According to DFT (r2SCAN), cubic potassium hexahydridosilicate has a unit cell volume (36 atoms) of 464.9 Å³.

At the HSEsol+SOC level, W5Mo (P-3m1) shows a cell volume of 93.22 Å³, a number of atoms in the cell of 6 and a volume per atom of 15.54 Å³.